compound	space group	theory	remark	result
La₆Co₂Sb	Immm	r2SCAN	-	unit-cell volume (Z = 4) 1063 Å³
YRh₂B₂C	I4/mmm	PBEsol	-	unit-cell volume (Z = 2) 144.5 Å³
Pd	-	PET-OMat-S (machine-learned potential)	-	unit-cell volume (4 atoms) 61.31 Å³
ScRhO₃	Ibca	r2SCAN	-	unit-cell volume 911.2 Å³; number of formula units Z 16
C15H23NO	C2	r²SCAN+rVV10	-	unit-cell volume 1333 Å³; number of formula units Z 4; volume per atom 8.330 Å³
CdZn4Se4Te	I-4m2	r2SCAN	-	unit-cell volume 500.4 Å³; number of atoms in the cell 20; volume per atom 25.02 Å³
CoMnS₄	P2₁/c	r2SCAN	-	unit-cell volume 171.2 Å³; number of atoms in the cell 12
Hf₅ZrZn₂P₂	Cm	PET-OMAD-S (machine-learned potential)	-	unit-cell volume 376.0 Å³; number of formula units Z 2
Zr₃BeB₃N	R3m	r2SCAN	-	unit-cell volume (hexagonal axes, 24 atoms) 268.3 Å³
spinel MgV₂O₄	-	PBEsol	not the ground state	unit-cell volume (Z = 8) 581.8 Å³
Ta3Ti	Fm-3m	MACE-MPA-0 (machine-learned potential)	-	unit-cell volume 286.2 Å³; number of atoms in the cell 16
Rb₂Au₂Zr₂PN₃	Fmm2	vdW-DF-cx	-	unit-cell volume (Z = 4) 1002 Å³
MnFeCo₆	Cmmm	MEAM (force field)	-	unit-cell volume (16 atoms) 180.0 Å³
Ba₂SrNa	F-43m	MACE-MPA-0 (machine-learned potential)	-	unit-cell volume 900.8 Å³; number of formula units Z 4
K₂CrO₂	Immm	r2SCAN	-	unit-cell volume 164.7 Å³; number of formula units Z 2
ScIn2GaN4	Pmm2	HSE06	-	unit-cell volume 91.65 Å³; number of formula units Z 1; volume per atom 11.46 Å³